Computed values

In4 N3 P1 (P-43m) by r2SCAN+D3(BJ)-ATM => E_form -0.05 eV atom⁻¹
CaMg12 (I4/mmm) by DFT-r2SCAN => reflectivity (450 nm) 86 %, reflectivity (550 nm) 85 %, reflectivity (633 nm) 86 %, reflectivity (650 nm) 86 %
BaMg(CO3)2 (R-3c) by DFT-r2SCAN => energy above the convex hull 1 meV per atom, cohesive energy 5.93 eV atom⁻¹, crystal density 3.83 g/cc; vs expt.: BaMg(CO3)2 (norsethite, R32): density = 3.838 g/cm³ (298 K, X-ray)
C8H18N4O5 (C2) by r2SCAN+rVV10 => energy above the convex hull 245 meV per atom, cohesive energy 4.27 eV atom⁻¹, crystal density 1.50 g/cc
Ag3 N5 O6 (Cmc2_1) by DFT-r2SCAN => electron polaron coupling constant α 6.19, mean longitudinal optical phonon energy 22 meV
B1 In2 P3 (I-4m2), (001) in-plane biaxial strain of -1.5%, no out-of-plane cell relaxation by DFT-r2SCAN => calculated smallest direct gap 0.589 eV
In1 La2 Zn2 (P4/mbm) by PET-OMAD-S (machine-learned potential) (remark: without LO-TO splitting) => top zone-centre optical mode 162 1/cm
tetragonal CsAuCl3 (001) grown on trigonal BaSb2O6 (10-12) by r2SCAN+rVV10 => work of separation 0.31 J m⁻², smallest cross-interface atomic separation 2.65 Å, dipole potential step across the interface -0.88 eV